Task: estimate the r2SCAN+rVV10 result for GaC3H7S2 (P-1, No. 2).
Answer: electrons per atom (filled shells, Ga 4s) 1.0, band centre from the valence band top (filled shells, Ga 4s) -6.57 eV, electrons per atom (filled shells, Ga 4p) 1.6, electrons per atom (filled shells, C 2p) 3.4, band centre from the valence band top (filled shells, C 2p) -4.89 eV and electrons per atom (filled shells, H 1s) 0.7

Task: estimate the r2SCAN result for YPd2Sn2 (I4/mmm).
Answer: field gradient Vzz (Y) -0.23 ×10²¹ V/m², field gradient's asymmetry (Y) 0.00, field gradient Vzz (Pd) 1.19 ×10²¹ V/m², field gradient's asymmetry (Pd) 0.00, quadrupole coupling size (Pd) 19.1 MHz and highest NQR line (Pd) 5.72 MHz

Q: What does PBEsol0 give for RbCrS2 (R3m, No. 160) (+2% (10-10) biaxial strain, out-of-plane dimension fixed)?
A: The lowest optical phonon at the zone centre (negative if imaginary) is 78.76 cm⁻¹.

Q: What does r2SCAN give for LaSc3N4 (P-43m, No. 215)?
A: The density is 4.229 g/cm³, the mean distance to the nearest neighbour is 2.168 Å, the lattice constant a is 5.059 Å and the mean distance from the La site to its 4 nearest neighbours is 2.360 Å.